At the HSE level, Pb<sub>6</sub>SiS<sub>8</sub> (F-43m, cubic) shows a unit cell volume of 2079 Å³ and a number of atoms in the cell of 60.

According to GGA-PBE, AuCu<sub>2</sub> (I4/mmm, tetragonal) has a unit cell volume (Z = 2) of 84.19 Å³.

According to DFT-LDA, W3Ni2Al4 (C222) has a unit cell volume of 246.6 Å³ and a number of formula units Z of 2.

According to r²SCAN, Li<sub>6</sub>WAs<sub>4</sub> (P6<sub>3</sub>mc, hexagonal) has a unit cell volume (Z = 2) of 422.0 Å³ and a volume per atom of 19.18 Å³.

According to optB86b-vdW, LaY<sub>2</sub>O<sub>3</sub>(OH)Se (R-3m, rhombohedral) has a unit cell volume (hexagonal axes) of 844.6 Å³ and a number of atoms in the cell of 54.

At the HSE level, ilmenite-type CaSnO<sub>3</sub> shows a unit cell volume (hexagonal axes) of 402.4 Å³ and a number of formula units Z of 6.

According to revTPSS, YSc<sub>3</sub>S<sub>4</sub> (Pm-3m, cubic) has a unit cell volume of 148.4 Å³, a number of atoms in the cell of 8 and a volume per atom of 18.55 Å³.

At the PET-OMAD-S (machine-learned potential) level, SrAuSn<sub>3</sub> (I4mm, tetragonal) shows a unit cell volume of 271.0 Å³, a number of formula units Z of 2 and a volume per atom of 27.10 Å³.

At the r²SCAN+rVV10 level, Er<sub>2</sub>MgSe<sub>4</sub> (Fd-3m, cubic) shows a unit cell volume (56 atoms) of 1518 Å³.

At the MACE-MPA-0 (machine-learned potential) level, Sr<sub>4</sub>ZnO<sub>5</sub> (I4/m, tetragonal) shows a unit cell volume of 322.2 Å³ and a number of atoms in the cell of 20.

At the r²SCAN level, MgBeF<sub>4</sub> (Cmcm, orthorhombic) shows a unit cell volume of 253.0 Å³, a number of formula units Z of 4 and a volume per atom of 10.54 Å³.

At the HSE level, Ca4Cu (Pm-3m) shows a unit cell volume (Z = 1) of 191.7 Å³.